First-principles data

Within HSE06, NaCaBe2(BO3)2F in Cc is found to have a theoretical band gap of 7.02 eV.